DFT results

Dy2OSeF2 [P63/m] / DFT-r2SCAN / 5d orbital population per Dy atom (occupied states): 1.3 / occupied Dy 5d band center relative to the valence band maximum: -3.95 eV / 2p orbital population per O atom (occupied states): 4.9 / occupied O 2p band center relative to the valence band maximum: -2.98 eV / 4p orbital population per Se atom (occupied states): 4.7 / occupied Se 4p band center relative to the valence band maximum: -1.33 eV
Cu3F12PuRb2 [P-1, #2] / r2SCAN+U / 4p orbital population per Rb atom (occupied states): 6.0 / occupied Rb 4p band center relative to the valence band maximum: -9.80 eV / 3d orbital population per Cu atom (occupied states): 9.1 / occupied Cu 3d band center relative to the valence band maximum: -1.95 eV / 6d orbital population per Pu atom (occupied states): 1.1 / occupied Pu 6d band center relative to the valence band maximum: -4.77 eV